r2SCAN predicts that KW2N4 (space group No. 25) has a density ρ of 7.37 g/cm^3, a signed distance to the hull of all other phases (positive above) of 280 meV/atom, an atomisation energy per atom of 5.42 eV atom⁻¹ and a N(E_F) of 0.17 per eV per atom.
r2SCAN predicts that Ca2Os3B5 (space group No. 5) has a σ_abs/V for a small spherical nanoparticle in water at λ = 400–700 nm of 11 μm²/μm³ and a σ_abs/V for a small spherical nanoparticle in water at λ = 700–1350 nm of 6.8 μm²/μm³.